1. C18H16CdN14O2 in No. 2: r²SCAN+rVV10 elastic constant (C11) 29.2 GPa, elastic constant (C12) 23.2 GPa, elastic constant (C13) 17.6 GPa, elastic constant (C22) 69.0 GPa, elastic constant (C23) 39.1 GPa, elastic constant (C33) 48.8 GPa
2. KNaSmTaO5 in No. 129: r2SCAN elastic constant (C11) 201 GPa, elastic constant (C12) 39.8 GPa, elastic constant (C13) 48.5 GPa, elastic constant (C33) 119 GPa, elastic constant (C44) 32.7 GPa, elastic constant (C66) 33.2 GPa